Computed values

Within PET-OMat-S (machine-learned potential), In5N2Sb3 (Imm2) (remark: doubtful: it relaxed to a cell whose proportions differ from the given one's by over 8%) is found to have a cell volume V (Z = 2) of 485.0 Å³. Within DFT-PBEsol, β-quartz GeO2 (P6222) is found to have a cell volume V (9 atoms) of 147.8 Å³. Within MACE-MPA-0 (machine-learned potential), SrPbSn2O6 (I-42m) is found to have a cell volume V (20 atoms) of 276.6 Å³. InGa5ScP7 (R3m) was studied in SG4, where its cell volume V (hexagonal axes, Z = 3) equals 899.1 Å³.